{"formula": "tetragonal Sr2BeWN4", "sg": "I-4", "xc": "DFT (r2SCAN)", "total magnetic moment [μB/formula unit]": 0.00}
{"formula": "RaPb", "sg": "Cmcm", "xc": "DFT (r2SCAN)", "total magnetic moment [μB/formula unit]": 0.00}
{"formula": "monoclinic Li5Fe2Cr3O10", "sg": "C2/m", "xc": "DFT-PBE", "total magnetic moment [μB/formula unit]": 0.00}
{"formula": "melilite-type Ba2CoSi2O7", "xc": "r2SCANh", "total magnetic moment [μB/formula unit]": 0.00}
{"formula": "cubic PaSi4N7", "sg": "F-43m", "xc": "DFT (r2SCAN)", "total magnetic moment [μB/formula unit]": 0.00}
{"formula": "Be7Se2Br10", "sg": "P1", "xc": "DFT-PBE", "total magnetic moment [μB/formula unit]": 0.00}
{"formula": "monoclinic MgHg2Te3", "sg": "Cc", "xc": "hybrid DFT (HSE06)", "total magnetic moment [μB/formula unit]": 0.00}
{"formula": "tetragonal MnRuO4", "sg": "I4_1md", "xc": "DFT (r2SCAN)", "total magnetic moment [μB/formula unit]": 0.00}
{"formula": "tetragonal MnFePt6", "sg": "I4/mmm", "xc": "DFT-PBE", "total magnetic moment [μB/formula unit]": 0.00}
{"formula": "trigonal EuMn2Bi2", "sg": "P-3m1", "xc": "HSE12s", "remark": "not the ground state", "total magnetic moment [μB/formula unit]": 17.00}
{"formula": "rhombohedral CoNiCu3", "sg": "R3m", "xc": "DFT (r2SCAN)", "total magnetic moment [μB/formula unit]": 2.14}
{"formula": "Ni2SeO", "sg": "P4/mmm", "xc": "DFT-PBE", "remark": "another spin order may be lower", "total magnetic moment [μB/formula unit]": 1.08}
{"formula": "monoclinic CsAsS", "sg": "C2/m", "xc": "HSE06+D3", "total magnetic moment [μB/formula unit]": 0.00}
{"formula": "tetragonal PuIr2Si2", "sg": "P4/nmm", "xc": "PBEsol+SOC", "remark": "not the ground state", "total magnetic moment [μB/formula unit]": 4.47}
{"formula": "tetragonal GeP2", "sg": "I-42m", "xc": "r2SCAN+rVV10", "total magnetic moment [μB/formula unit]": 0.00}
{"formula": "trigonal GdYCF2", "sg": "P3m1", "xc": "DFT (r2SCAN)", "total magnetic moment [μB/formula unit]": 0.00}
{"formula": "orthorhombic VFeCoRh", "sg": "Pmmm", "xc": "WC", "remark": "another spin order may be lower", "total magnetic moment [μB/formula unit]": 1.19}
{"formula": "MgAl2Te2S2", "sg": "R-3m", "xc": "DFT (r2SCAN)", "total magnetic moment [μB/formula unit]": 0.00}
{"formula": "monoclinic PdP2", "sg": "C2/c", "xc": "HSE06+D3", "total magnetic moment [μB/formula unit]": 0.00}
{"formula": "tetragonal Ba2IrO4", "sg": "I4/mmm", "xc": "DFT (r2SCAN)", "remark": "the magnetic order is undecided", "total magnetic moment [μB/formula unit]": 0.86}
{"formula": "trigonal Fe2Ga2Ge", "sg": "P-3m1", "xc": "AM05", "remark": "not the ground state", "total magnetic moment [μB/formula unit]": 2.46}
{"formula": "MnPbO3", "sg": "R-3", "xc": "hybrid DFT (HSE06)", "remark": "doubtful: it relaxed to a cell whose proportions differ from the given one's by over 8%", "total magnetic moment [μB/formula unit]": 0.00}
{"formula": "tetragonal FeTlAs", "sg": "P4/mmm", "xc": "DFT-PBE", "total magnetic moment [μB/formula unit]": 0.00}
{"formula": "orthorhombic Cr2Nb4Ge5", "sg": "Ibam", "xc": "DFT-PBE", "total magnetic moment [μB/formula unit]": 0.00}